Computed values

r²SCAN gives CaAu2Zn2Ga in P-3m1 an electronic density of states at the Fermi level N(EF) of 0.32 per eV per atom.
r²SCAN predicts that Ta4Be2C5 in P-3m1, #164 has a lowest intraband plasma frequency over all polarization directions of 2.28 eV, a max. eigenvalue of the ωp tensor of 5.97 eV, a resistivity scaling figure of merit ρ0 × λ of 13.3 10⁻¹⁶ Ω m², a resistivity times electron mean free path along the axis where the product is smallest of 9.9 10⁻¹⁶ Ω m², a highest ρλ among the transport axes of 45.5 10⁻¹⁶ Ω m² and an RMS Fermi velocity vF,rms of 6.40 10⁵ m/s.
SCAN predicts that AlB2-type TaB2 in P6/mmm has a c33 of 436 GPa, a c44 of 210 GPa and a c66 of 241 GPa.
r²SCAN gives ScCo2In in Pmma, #51 a (ρλ)_max (worst transport axis) of 130 ×10⁻¹⁶ Ω m².